First-principles data

Calculations on Ag2Cu2TeO6 (C2/m, #12) with r2SCAN yield a distance to the next valence band of its spin of 0.21 eV. With r²SCAN+U, we obtain for V2OF5 (P1, #1) a distance to the next valence band of its spin of 0.01 eV. With r2SCAN, we obtain for Fr2ZnF6 (Fm-3m, #225) a distance to the next valence band of its spin of 0.00 eV. With r2SCAN, we obtain for Gd2O2(SO4) (C2/c, #15) a distance to the next valence band of its spin of 0.00 eV. Calculations on NiTa2Te2O10 (P-1, #2) with r²SCAN+U yield a distance to the next valence band of its spin of 0.05 eV.